Simulation summary

| compound | space group | method | rms atomic displacement of manganese per Cartesian direction at 298 K [angstrom] | rms atomic displacement of hydrogen per Cartesian direction at 298 K [angstrom] | rms atomic displacement of carbon per Cartesian direction at 298 K [angstrom] | rms atomic displacement of oxygen per Cartesian direction at 298 K [angstrom] |
|---|---|---|---|---|---|---|
| C$_4$H$_6$Mn$_2$O$_6$ | P2$_1$/c | r2SCAN+U+rVV10 | 0.107 | 0.234 | 0.127 | 0.120 |